{"compound": "cubic Ac₂Hf₂O₇ (actinium hafnium oxide)", "space_group": "Fd-3m", "system": "ion: Cu, by: interstitial, directions: 1", "method": "HSE06 (on a learned potential's structures, which DFT didn't relax again where its forces were small, with any size correction from that potential's own relaxations, and in HSE06's lattice)", "HSE06 migration barrier of interstitial Cu along the lowest-energy path [eV]": 1.62}